Calculated properties

Hole-type charge carriers in BaIn2O4 in P21/c was studied in r2SCAN + spin-orbit coupling, where its peak thermoelectric power factor per relaxation time at 300 K equals 11 ×10¹⁰ W/(m K² s), its peak thermoelectric power factor per relaxation time at 600 K equals 12 ×10¹⁰ W/(m K² s) and its peak thermoelectric power factor per relaxation time at 900 K equals 12 ×10¹⁰ W/(m K² s).
V3W2Mo3 in Immm was studied in r²SCAN, where its spectral position of the reflectivity minimum equals 400 nm and its R at the reflectance dip equals 53 %.
Electrons in vacancy-ordered double perovskite Cs2SnCl6 in Fm-3m was studied in HSE06 + spin-orbit coupling, where its thermopower at 300 K for a doping level of 1e+18 cm⁻³ equals -412 uV/K, its thermopower at 300 K for a doping level of 1e+19 cm⁻³ equals -221 uV/K and its thermopower at 300 K for a doping level of 1e+20 cm⁻³ equals -74 uV/K.
Ba3Al2As4 in Pnma was studied in r2SCAN+rVV10 shifted to the HSE06 gap, where its refractive index na at 589 nm equals 3.41, its real part of the refractive index for E ∥ b at 589 nm equals 3.49 and its n (E ∥ c, λ = 589 nm) equals 3.40.
Within r²SCAN, NbCoIrZn in F-43m is found to have an abs(m_spin) on Co (SOC) of 1.59 μB.
ordered Mg0.5Hg0.5S in R3m (at 3 GPa) was studied in PBEsol, where its wavenumber of the lowest-lying optical phonon at the Brillouin zone centre (negative if imaginary) equals 34.28 cm⁻¹, its direction-averaged lattice contribution to the thermal conductivity at 300 K equals 2.098 W m⁻¹ K⁻¹, its κ_lat ⊥ c at 300 K equals 2.717 W m⁻¹ K⁻¹, its c-axis lattice thermal conductivity at 300 K equals 0.860 W m⁻¹ K⁻¹ and its directionally averaged lattice thermal conductivity at 300 K without isotope scattering equals 2.116 W m⁻¹ K⁻¹.
Cu2Nb8O21 in C2/m was studied in r²SCAN (remark: without LO-TO splitting), where its highest optical phonon frequency at Γ equals 906 cm⁻¹.
Within r2SCAN+rVV10, cubic TiN(100)/cubic CaS(100) (remark: this method failed a lab check: work of separation) is found to have an ideal work of separation of 0.570 J m⁻².
Within r2SCAN+rVV10, AgInHfTe3 in P21/m is found to have an effective mass of holes at 3° to the ab-plane normal of 0.30 mₑ, a hole effective mass along the b axis of 0.60 mₑ and an effective hole mass along a direction 3° from the a axis of 1.3 mₑ.
Within PBEsol, Cd4Hg6TeS3Se6 in Pm is found to have an E_form of -0.3 eV atom⁻¹.
Within r²SCAN, Mg3In in I4/mmm is found to have a shear modulus of 21.0 GPa, a Young's modulus E of 54.3 GPa, a negative ratio of transverse to axial strain of 0.30, a density of 3.48 g/cm3, a bulk modulus of 44.2 GPa and a universal elastic anisotropy index of 0.03.
VFeNiRh in Pmmm was studied in r²SCAN, where its shear modulus equals 114 GPa, its Young's modulus E equals 287 GPa, its negative ratio of transverse to axial strain equals 0.26, its density equals 9.03 g/cm3, its bulk modulus equals 202 GPa and its universal elastic anisotropy index equals 0.83.
KFeTiS3 in Cmcm was studied in r²SCAN, where its hole mass parallel to the c-axis equals 0.43 mₑ and its hole effective mass along a equals 8.4 mₑ.
Within r2SCAN+rVV10 shifted to the HSE06 gap, Ag2PuCl6 in P21/c is found to have a calculated energy difference ΔE (absorption onset minus band gap) of 0.05 eV, a direct absorption onset at α = 10 μm⁻¹ of 1.87 eV, an α_dir(589 nm) of 13 per μm and a η_max of an ideal 0.5 μm thick solar cell (direct transitions only) of 31.1 %.
Ni2TiSi in Cmcm was studied in HSE06, where its calculated electronic band gap equals 0.0 eV.
TiV3C in Pnma was studied in r²SCAN, where its calculated electronic band gap equals 0.0 eV.
MgBe2Cl6 in Pna21 was studied in HSE06, where its calculated electronic band gap equals 6.7 eV.
Within r2SCAN+rVV10, the β-YF3-type YF3(111)/Y(0001) interface (remark: this method failed a lab check: a work of adhesion's change between two substrates) is found to have an ideal work of separation of 1.25 J m⁻², a work of adhesion (limited to the metal's work of cohesion) of 1.25 J m⁻² and a contact angle (CA) of 88.2 degrees.
Ti2C in P42/mnm was studied in HSE06, where its DOS within ~0.2 eV of EF equals 0.445 states/eV per atom.
Within r²SCAN, Ni4RuAl5 in P4/mmm is found to have a shear modulus of 94.5 GPa, a Young's modulus E of 242 GPa, a negative ratio of transverse to axial strain of 0.28, a density of 6.46 g/cm3, a bulk modulus of 183 GPa and a universal elastic anisotropy index of 0.82.
Within PBEsol, ScPdZn in Cmcm is found to have an E_form of -0.7 eV atom⁻¹.
Mg3Ni2PtIn3 in P-62m was studied in r²SCAN (remark: metallic, and in good metals electrons carry most of the heat), where its ratio of bulk modulus to shear modulus equals 2.32, its longitudinal acoustic velocity equals 4.22 km s⁻¹, its speed of sound (transverse waves) equals 2.21 km s⁻¹, its mean acoustic wave velocity equals 2.47 km s⁻¹, its Debye temperature θD equals 284 K and its minimum lattice thermal conductivity equals 0.72 W m⁻¹ K⁻¹.
Conduction electrons in Ba2TaN3 in C2/c was studied in HSE06 + spin-orbit coupling, where its thermopower at 900 K for a doping level of 1e+18 cm⁻³ equals -661 uV/K, its thermopower at 900 K for a doping level of 1e+19 cm⁻³ equals -463 uV/K, its thermopower at 900 K for a doping level of 1e+20 cm⁻³ equals -269 uV/K and its thermopower at 900 K for a doping level of 1e+21 cm⁻³ equals -116 uV/K.
HfV6Ga6 in Immm was studied in r²SCAN, where its net μ_spin (SOC) equals 0.90 μB per formula unit.